First-principles data

Formula; Space group; Theory; Result
La5Sn2Bi2; Cmce; r²SCAN+rVV10; "electrons per atom (filled shells, La 5d) 2.1; band centre from the Fermi level (filled shells, La 5d) -1.86 eV; electrons per atom (filled shells, La 4f) 0.1; band centre from the Fermi level (filled shells, La 4f) -1.50 eV; electrons per atom (filled shells, Sn 5s) 1.3; band centre from the Fermi level (filled shells, Sn 5s) -7.12 eV"
RuS3U; Pnma, orthorhombic; r2SCAN meta-GGA; "electrons per atom (filled shells, U 6d) 2.4; electrons per atom (filled shells, U 5f) 3.0; band centre from the valence band top (filled shells, U 5f) -0.88 eV; electrons per atom (filled shells, Ru 4d) 7.0; band centre from the valence band top (filled shells, Ru 4d) -2.44 eV; electrons per atom (filled shells, S 3p) 4.3"